Compound	Symmetry	Functional	44 component of the elastic stiffness tensor in Voigt notation [GPa]	55 component of the elastic stiffness tensor in Voigt notation [GPa]	66 component of the elastic stiffness tensor in Voigt notation [GPa]	15 component of the elastic stiffness tensor in Voigt notation [GPa]	25 component of the elastic stiffness tensor in Voigt notation [GPa]	35 component of the elastic stiffness tensor in Voigt notation [GPa]
Sm₂Si₂O₇	P2₁/c	r²SCAN	50.3	45.9	34.4	9.1	14.7	24.9